Simulation summary

Compound & Symmetry & Case & Theory & Remark & Result \\
\hline
C₁₄H₁₆F₂N₂O₃ & P1̄, #2 & - & r2SCAN+rVV10 & - & electron effective mass 11.00 electron masses \\
GeIrS₃ & P2₁/m, #11 & (001) face, top layer S, then S and Ge & r2SCAN+rVV10 & - & outer atoms move out from slab middle (S) 0.02 Å \\
Sc2W3O12 & Pbcn & - & DFT-r2SCAN & - & depth of the self-trapped electron's level 1.84 eV; electron self-trapping energy 0.54 eV; depth of the level of an electron self-trapped on W 1.84 eV \\
ruthenium monosilicide & Fm3̄m, #225 & - & DFT (LDA) & doubtful: it includes the strain energy of another functional's geometry & energy relative to the P4/nmm structure 523.1 meV/atom \\
Ag4Cu & C2/m & neutral Ag vacancy, 30-atom cell, Cu-rich & DFT-HSE06 & doubtful: it includes the strain energy of another functional's geometry & formation energy 0.8 eV \\
Co₂AlSi₂ & P3̄m1, #164 & biaxially strained by -3% in the (0001) plane, cell otherwise fixed & DFT-r2SCAN & - & mean distance to the nearest neighbour 2.245 Å; shortest distance from Al to its first shell of neighbours 2.305 Å; longest distance from Al to its first shell of neighbours 2.305 Å \\
Mn2Co3Al & Cmmm & - & r2SCAN+DMFT at 600 K with a fixed double counting & - & daylight transmittance of a metal's 10 nm film by DMFT 19 %; paramagnet's gap in DMFT's optics 0.0 eV; weight of the conductivity under 0.5 eV by DMFT, as a share of the bands' 47 %; absorption coefficient at 5000 nm by DMFT 23.2 per μm; reflectance at 5000 nm by DMFT 81 %; solar absorptance of a flat surface by DMFT 36.6 % \\
Sc8Fe2Ag & Imm2 & - & DFT-r2SCAN & - & states at the Fermi level 0.77 per eV per atom \\